When RbPb2NpBr8 (P2/m) is calculated with r²SCAN+U, the unsigned on-site spin magnetic moment (Np, w/ SOC) is 3.65 μB and the spin contribution to the total magnetic moment with SOC is 3.88 μB per formula unit.

We ran r²SCAN on monoclinic K2 Np1 O6 Y2 (C2/m, No. 12) and found that its unsigned on-site spin magnetic moment (Np, w/ SOC) is 2.44 μB.

We ran r²SCAN+U on CuMnTaO6 (P42nm) and found that its unsigned on-site spin magnetic moment (Cu, w/ SOC) is 1.00 μB and its unsigned on-site spin magnetic moment (Mn, w/ SOC) is 2.57 μB.

We ran r²SCAN on Na3LiPu2S6 (C2/m) and found that its unsigned on-site spin magnetic moment (Pu, w/ SOC) is 3.82 μB and its spin contribution to the total magnetic moment with SOC is 7.72 μB per formula unit.